DFT results

| Crystal | Space group | Functional | Remark | Result |
|---|---|---|---|---|
| Li2MgCrRe2B6P12 | Cm | HSE06 hybrid DFT | - | magnetic moment 0.00 μB per formula unit |
| CsCaAlTe3 | Cmcm | r²SCAN+rVV10 | - | net moment 0.00 μB/formula unit |
| VOCl (vanadium(III) oxychloride) | Pmmn | r²SCAN+rVV10 | other calculations of this phase find no net moment | magnetic moment 2.00 μB/formula unit |
| TiTaBe2B2 | P63/mmc | r2SCAN meta-GGA | - | net moment 0.00 μB/formula unit |
| CsPbZrF7 | C2/m | r2SCAN meta-GGA | - | net magnetic moment per formula unit 0.00 μB |
| LaI2 (lanthanum diiodide) | I4/mmm | DFT (PBE) | - | total magnetic moment 0.00 μB per formula unit |
| Na2CdSnTe4 | I-4 | r²SCAN+rVV10 | - | magnetic moment 0.00 μB/formula unit |
| Sr2CrCoO6 | P4/mmm | DFT (PBEsol) | another spin order may be lower | total spin moment 3.58 μB per formula unit |
| Ni2Cu5 | R-3m | optPBE-vdW | another spin order may be lower | magnetic moment 0.86 μB per formula unit |
| BaSrMn2O6 | P63/mmc | r2SCAN meta-GGA | - | total spin moment per formula unit 0.00 μB |
| LiV8Ag3 | P4/mmm | DFT (PBE) | - | total magnetic moment 0.00 μB/formula unit |
| ZnAl2Se2S2 | C2 | r²SCAN+rVV10 | - | net magnetic moment per formula unit 0.00 μB |
| CaNi8In3 | R3m | r2SCAN meta-GGA | - | net magnetic moment per formula unit 0.00 μB |
| MnFePtNi | R3m | DFT (PBEsol) | not the ground state | net moment 6.91 μB per formula unit |
| ZrCoAl | Cmcm | r2SCAN meta-GGA | the magnetic order is undecided | magnetic moment per formula unit 0.00 μB |
| NaTaN2 | Fd-3m | r2SCAN meta-GGA | - | net magnetic moment 0.00 μB per formula unit |
| Ni2GaAl | P4/mmm | DFT (PBEsol) | - | magnetic moment per formula unit 0.00 μB |
| Mn3CoB4 | Amm2 | r2SCAN meta-GGA | - | total magnetic moment 7.51 μB per formula unit |
| VFeNi2 | P4/mmm | rev-vdW-DF2 | doubtful | net moment 0.86 μB per formula unit |
| AlTaSiO6 | I41md | HSE06 hybrid DFT | - | net magnetic moment per formula unit 0.00 μB |
| Si(NH2)F3 | C2221 | r²SCAN+rVV10 | - | total magnetic moment 0.00 μB per formula unit |
| VNbO4 | Cm | AM05 | another spin order may be lower | total magnetic moment 1.71 μB/formula unit |
| MnFeRhGa | P-4m2 | r2SCAN meta-GGA | - | magnetic moment 2.2 μB/formula unit |
| TaP (tantalum phosphide) | P-6m2 | r2SCAN meta-GGA | - | net magnetic moment 0.00 μB per formula unit |
| Mn2PCl | Cm | DFT (PBE) | - | magnetic moment 0.00 μB/formula unit |
| TiNb2CrN4 | R3m | HSE06 hybrid DFT | another spin order may be lower | net magnetic moment 2.73 μB per formula unit |
| ScAs3Se6 | C2/m | r²SCAN+rVV10 | - | magnetic moment 0.00 μB/formula unit |
| NiI2Br2 | C2/m | r²SCAN+rVV10 | - | total magnetic moment per formula unit 0.00 μB |
| BaYMn2O5 | P4/mmm | DFT (PBE) | - | total spin moment 0.00 μB per formula unit |
| MnFeNi | Fmm2 | DFT (PBEsol) | - | total spin moment per formula unit 0.00 μB |
| IrCo2PdGa4 | R-3m | DFT-LDA | another spin order may be lower | net magnetic moment per formula unit 1.33 μB |
| Zr2Co3Al | R-3m | r2SCAN meta-GGA | - | magnetic moment 0.00 μB per formula unit |